DFT results

With GGA-PBEsol, we obtain for Cd2 N2 Sr1 (P-3m1, no. 164) a lowest zone-center optical phonon frequency (negative if imaginary) of 104.7 cm⁻¹. With r²SCAN, against HSE06's band edges, we obtain for a Hg-for-In substitution (Hg_In) in Al1 In3 P4 (P-43m, no. 215) an acceptor level above the VBM of 0.23 eV and a depth of the deepest CTL from the closest band edge of 0.23 eV. Calculations on Bi1 Ga1 In2 (P4/mmm, no. 123) with r²SCAN+rVV10 yield a L* of 94, a colour parameter a* of 1, a b* of -1 and a chroma in the CIE L*a*b* colour space of 1. Calculations on Ag3 F8 Zr1 (Pm-3m, no. 221) with r²SCAN yield a NN Zr–F separation of 2.14 Å and a NN Ag–F separation of 2.44 Å. With PET-OMat-S (machine-learned potential), we obtain for Br2 Li1 Rb1 (P4/nmm, no. 129) (remark: doubtful: the cell is unstable against strain in DFT) an elastic modulus C11 of 11.62 GPa, an elastic modulus C12 of 31.09 GPa, an elastic modulus C13 of 4.75 GPa, an elastic modulus C33 of 28.04 GPa and an elastic modulus C44 of 4.36 GPa. Calculations on Al3 As6 Ga4 P1 (R3m, no. 160) (+3% uniaxial strain along [0001], other dimensions held) with HSE yield a ⟨d_NN⟩ of 2.459 Å, a shortest Ga–X distance (X in the first shell) of 2.422 Å and a maximum distance from Ga to its first-shell neighbors of 2.514 Å. With r²SCAN with hybrid band edges, we obtain for a 4H-SiC channel with an a-Nd0.7Y0.3O1.5 dielectric (remark: a learned potential made the glass; 4f levels left out) a valence band offset ΔE_v (positive if lower in the insulator) of 2.034 eV. Calculations on As1 Ti1 Zr1 (I4/mmm, no. 139) with r²SCAN (remark: without LO-TO splitting) yield a highest-frequency Γ mode without LO–TO splitting of 351 cm⁻¹.